First-principles data

Q: What does GGA-PBEsol give for rutile NiF₂ in P4₂/mnm, tetragonal (remark: not the ground state)?
A: The unit cell volume is 65.84 Å³, the number of formula units Z is 2 and the volume per atom is 10.97 Å³.

Q: What does PBEsol0 give for MgZn₃Hg₂S₆ in P1, triclinic?
A: The unit cell volume (12 atoms) is 257.8 Å³ and the volume per atom is 21.48 Å³.

Q: What does r²SCAN give for Sr₂Ru₂O₇ in Fd3̄m, cubic?
A: The cell volume (88 atoms) is 1137 Å³.

Task: estimate the r²SCAN result for PrPt2 in Fd-3m.
Answer: conventional cell volume 471.8 Å³, number of formula units Z 8 and volume per atom 19.66 Å³